Compound; Space group; Case; Theory; Remark; Result
YN; #194; temp. 600 K; r²SCAN; -; "lattice thermal conductivity 20 W/(m K); isotopically pure κ_ph 20 W/(m K); phonon thermal conductivity κ_ph in grains of size 100 nm 12 W/(m K); phononic thermal diffusivity 8.9 mm²/s; C_V/V 2.29 MJ/(m³ K); anharmonic phonon linewidth as a percentage of phonon frequency (weighted by heat capacity) 3.1"
Dy2O3; P-3m1; at 300 K; r²SCAN; -; "lattice thermal conductivity 5.9 W/(m K); isotopically pure κ_ph 5.9 W/(m K); phonon thermal conductivity κ_ph in grains of size 100 nm 4.4 W/(m K); phononic thermal diffusivity 2.3 mm²/s; C_V/V 2.51 MJ/(m³ K); anharmonic phonon linewidth as a percentage of phonon frequency (weighted by heat capacity) 3.0"
Sr3ZnON2; #123; temp. 600 K; r²SCAN; -; "a-axis lattice thermal conductivity 2.7 W/(m K); lattice thermal conductivity along the b axis 2.7 W/(m K); c-axis lattice thermal conductivity 2.7 W/(m K)"
KNdS2; #166; temp. 300 K; r2SCAN+rVV10; -; "lattice thermal conductivity 4.5 W/(m K); isotopically pure κ_ph 4.6 W/(m K); phonon thermal conductivity κ_ph in grains of size 100 nm 3.2 W/(m K); phononic thermal diffusivity 3.1 mm²/s; C_V/V 1.42 MJ/(m³ K); anharmonic phonon linewidth as a percentage of phonon frequency (weighted by heat capacity) 1.5"
Ba2SrSi6O12N2; #147; temp. 300 K; r²SCAN; -; "lattice thermal conductivity 2.9 W/(m K); isotopically pure κ_ph 2.9 W/(m K); phonon thermal conductivity κ_ph in grains of size 100 nm 2.3 W/(m K); phononic thermal diffusivity 1.4 mm²/s; C_V/V 2.01 MJ/(m³ K); anharmonic phonon linewidth as a percentage of phonon frequency (weighted by heat capacity) 1.8"
defect chalcopyrite ZnIn2Se4; -; temp. 300 K; r2SCAN+rVV10; -; "lattice thermal conductivity 4.9 W/(m K); isotopically pure κ_ph 4.9 W/(m K); phonon thermal conductivity κ_ph in grains of size 100 nm 2.8 W/(m K); phononic thermal diffusivity 3.3 mm²/s; C_V/V 1.48 MJ/(m³ K); anharmonic phonon linewidth as a percentage of phonon frequency (weighted by heat capacity) 0.88"
ScZr3Sb2; #107; temp. 300 K; r²SCAN; "metallic, and in good metals electrons carry most of the heat; the lattice part leaves out scattering by electrons, so may be too high"; "lattice thermal conductivity 10 W/(m K); isotopically pure κ_ph 11 W/(m K); phonon thermal conductivity κ_ph in grains of size 100 nm 7.2 W/(m K); phononic thermal diffusivity 5.9 mm²/s; C_V/V 1.73 MJ/(m³ K); anharmonic phonon linewidth as a percentage of phonon frequency (weighted by heat capacity) 0.67"
Cu4CoGe2S7; #5; temp. 300 K; r²SCAN; -; "a-axis lattice thermal conductivity 8.0 W/(m K); lattice thermal conductivity along the b axis 7.8 W/(m K); c-axis lattice thermal conductivity 8.0 W/(m K)"
CdZn4O5; #119; temp. 300 K; r²SCAN; -; "a-axis lattice thermal conductivity 18 W/(m K); lattice thermal conductivity along the b axis 18 W/(m K); c-axis lattice thermal conductivity 8.3 W/(m K)"
Ba3CaSi2; #72; temp. 300 K; r²SCAN; -; "a-axis lattice thermal conductivity 0.86 W/(m K); lattice thermal conductivity along the b axis 1.1 W/(m K); c-axis lattice thermal conductivity 1.5 W/(m K)"
Zn2SiO5; #44; temp. 600 K; r²SCAN; -; "a-axis lattice thermal conductivity 3.3 W/(m K); lattice thermal conductivity along the b axis 2.7 W/(m K); c-axis lattice thermal conductivity 3.4 W/(m K)"
Sr4SnO6; R-3c; at 300 K; r²SCAN; -; "lattice thermal conductivity 3.6 W/(m K); isotopically pure κ_ph 3.6 W/(m K); phonon thermal conductivity κ_ph in grains of size 100 nm 2.8 W/(m K); phononic thermal diffusivity 1.6 mm²/s; C_V/V 2.28 MJ/(m³ K); anharmonic phonon linewidth as a percentage of phonon frequency (weighted by heat capacity) 2.4"